First-principles data

We ran r2SCAN shifted to the HSE06 gap on SrLaMgTaO6 [F-43m] and found that its lowest photon energy with direct absorption coefficient α_dir ≥ 10 μm⁻¹ is 5.54 eV, its α at 589 nm (direct transitions only) is 0.00 per μm and its ideal solar conversion efficiency of a 0.5 micron thick PV cell without phonon-assisted absorption is 0.0 %. We ran r2SCAN shifted to the HSE06 gap on Rb2LiYbF6 (rubidium lithium ytterbium fluoride) [No. 225] and found that its lowest photon energy with direct absorption coefficient α_dir ≥ 10 μm⁻¹ is 13.18 eV, its α at 589 nm (direct transitions only) is 0.00 per μm and its ideal solar conversion efficiency of a 0.5 micron thick PV cell without phonon-assisted absorption is 0.0 %.